At the PW91 level, ordered In0.25Ga0.25Al0.5P0.75As0.25 (space group Cm) shows a conventional cell volume of 370.4 Å³ and a number of atoms in the cell of 16. According to r2SCAN+D3(BJ), W2NbS3Se3 (space group Cm) has a conventional cell volume (18 atoms) of 352.8 Å³. According to r2SCAN, Mg4HfAg5 (space group P4/mmm) has a conventional cell volume of 182.6 Å³ and a number of formula units Z of 1. At the HSE06 level, Ru2CuAl3 (space group P3m1) shows a conventional cell volume of 83.79 Å³ and a number of atoms in the cell of 6. According to r2SCAN, Ti2CuCd (space group P4/nmm) has a conventional cell volume (Z = 2) of 131.6 Å³ and a volume per atom of 16.45 Å³. According to HSE06, Al2GeSe (space group I-42d) has a conventional cell volume of 380.5 Å³, a number of atoms in the cell of 16 and a volume per atom of 23.78 Å³. At the vdW-DF3-opt2 level, KEuGeS4 (space group P2_1) shows a conventional cell volume (Z = 2) of 351.1 Å³. According to PET-OMat-S (machine-learned potential), ordered Ge0.25Si0.75O2 (space group P3) has a conventional cell volume (12 atoms) of 199.5 Å³ and a volume per atom of 16.63 Å³. At the rev-vdW-DF2 level, β-HfNI shows a conventional cell volume (hexagonal axes, 18 atoms) of 371.7 Å³ and a volume per atom of 20.65 Å³. According to PET-OMat-S (machine-learned potential), Mo3ZnN (space group Pm-3m) has a conventional cell volume of 68.67 Å³ and a number of formula units Z of 1. At the PBEsol level, Zn2Si (space group Fm-3m) shows a conventional cell volume of 196.8 Å³ and a number of formula units Z of 4. At the PBEsol level, PbSi7 (space group Cm) shows a conventional cell volume (16 atoms) of 351.3 Å³. According to vdW-DF3-opt2, alpha-CuInSe2 has a conventional cell volume (Z = 4) of 397.1 Å³. At the PBEsol level, ordered Ni2Ge0.5Sn0.5 (space group P-6m2) shows a conventional cell volume of 74.96 Å³, a number of atoms in the cell of 6 and a volume per atom of 12.49 Å³. According to r2SCAN, Sr2SnSiAs4 (space group C2/c) has a conventional cell volume of 1767 Å³, a number of atoms in the cell of 64 and a volume per atom of 27.61 Å³. According to PBEsol, Y6Sb3TeSe2 (space group C2/m) has a conventional cell volume of 642.1 Å³ and a number of formula units Z of 2. At the r2SCAN level, V6WRu (space group P4/mmm) shows a conventional cell volume of 108.1 Å³ and a number of formula units Z of 1. At the PBE level, ordered Ga0.5Al0.5Sb (space group R3m) shows a conventional cell volume (hexagonal axes, 12 atoms) of 359.9 Å³. At the r2SCAN level, stannite Cu2HgSnSe4 shows a conventional cell volume of 394.9 Å³ and a number of atoms in the cell of 16. At the r2SCAN level, Ti4W2Ge5 (space group Ibam) shows a conventional cell volume of 689.9 Å³ and a number of atoms in the cell of 44. At the PET-OMat-S (machine-learned potential) level, La2ZnHgHf2As6 (space group Pm) shows a conventional cell volume (12 atoms) of 282.4 Å³. According to PBEsol, CdHg2SnTe4 (space group I-4) has a conventional cell volume (Z = 2) of 591.0 Å³. At the MACE-MPA-0 (machine-learned potential) level, Mg2Ni4AsP3 (space group Amm2) shows a conventional cell volume of 281.2 Å³ and a number of formula units Z of 2. According to PBEsol, SrAu5 (space group P6/mmm) has a conventional cell volume of 123.9 Å³, a number of formula units Z of 1 and a volume per atom of 20.66 Å³.